Calculations on Au₃BO₃ (R3̄c) with r²SCAN yield a volume of the conventional unit cell (hexagonal axes, 42 atoms) of 609.0 Å³.
With B3LYP, we obtain for BiCd15Se16 (Im-3m) a volume of the conventional unit cell of 1580 Å³ and a number of atoms in the cell of 64.
With PBEsol, we obtain for Nb3MoO6 (R3) a volume of the conventional unit cell (hexagonal axes, 30 atoms) of 332.9 Å³.
Calculations on rock-salt HgSe (Fm-3m) with OFR2 yield a volume of the conventional unit cell of 184.6 Å³ and a number of atoms in the cell of 8.
Calculations on wurtzite GaP (P63mc) with PBE yield a volume of the conventional unit cell of 83.44 Å³ and a number of atoms in the cell of 4.
Calculations on NiIr2Cu (P4mm) with r²SCAN yield a volume of the conventional unit cell of 50.80 Å³ and a number of atoms in the cell of 4.
Calculations on cubic palladium disulfide with PBEsol yield a volume of the conventional unit cell (Z = 4) of 200.2 Å³ and a volume per atom of 16.68 Å³.
With PBEsol, we obtain for Al₂Ga₃P₅ (I4̄m2) a volume of the conventional unit cell of 404.9 Å³ and a number of formula units Z of 2.
Calculations on CuFCl (F4̄3m) with PET-OMat-S (machine-learned potential) yield a volume of the conventional unit cell (Z = 4) of 174.6 Å³.
With HSE06+D3, we obtain for MoW₂S₄Te₂ (Cm) a volume of the conventional unit cell (18 atoms) of 362.1 Å³.
Calculations on HfTaS2Se2 (Cm) with rVV10 yield a volume of the conventional unit cell of 271.3 Å³ and a number of atoms in the cell of 12.
With MACE-MPA-0 (machine-learned potential), we obtain for scandium oxyorthosilicate (Cmc2₁) a volume of the conventional unit cell of 379.1 Å³ and a number of atoms in the cell of 32.
With r²SCAN, we obtain for ordered Hg₀.₅Zn₀.₅Al₃ (P4/mmm) a volume of the conventional unit cell of 133.4 Å³, a number of atoms in the cell of 8 and a volume per atom of 16.68 Å³.
With r2SCAN+rVV10, we obtain for AlSiS₃ (C2/m) a volume of the conventional unit cell (20 atoms) of 386.0 Å³.
Calculations on Mg₃Ag₂Y₂ (C2/m) with PBEsol yield a volume of the conventional unit cell (14 atoms) of 317.1 Å³.
With r2SCAN0, we obtain for RbZnAs (P4/nmm) a volume of the conventional unit cell of 155.6 Å³ and a number of formula units Z of 2.
With r²SCAN, we obtain for Au3InSb2 (I4/mmm) a volume of the conventional unit cell of 278.5 Å³, a number of formula units Z of 2 and a volume per atom of 23.21 Å³.
With r²SCAN, we obtain for Ti₅HfN₅ (C2/m) a volume of the conventional unit cell (Z = 2) of 236.9 Å³.
With mBEEF, we obtain for CdCs₃H₅ (I4/mcm) a volume of the conventional unit cell (36 atoms) of 975.3 Å³.
Calculations on AuCuF6 (R-3) with LDA yield a volume of the conventional unit cell (hexagonal axes, Z = 3) of 302.2 Å³.
Calculations on SnCd₂Cs₂Te₄ (C2/m) with PBEsol yield a volume of the conventional unit cell of 662.5 Å³, a number of atoms in the cell of 18 and a volume per atom of 36.81 Å³.
Calculations on CsBaVTe4 (P21/m) with r2SCAN+rVV10 yield a volume of the conventional unit cell (14 atoms) of 545.3 Å³.
Calculations on Tl4Au6S5 (P31m) with PET-OMat-S (machine-learned potential) yield a volume of the conventional unit cell of 440.3 Å³, a number of atoms in the cell of 15 and a volume per atom of 29.36 Å³.
Calculations on ordered Mg₀.₂₅Zn₀.₇₅O (I4/mmm) with r2SCAN+D4 yield a volume of the conventional unit cell of 152.6 Å³, a number of atoms in the cell of 16 and a volume per atom of 9.537 Å³.